Simulation summary

Gd3KNa2S6 (space group C2/m) was studied in HSE06, where its unit-cell volume equals 591.0 Å³, its number of atoms in the cell equals 24 and its volume per atom equals 24.63 Å³.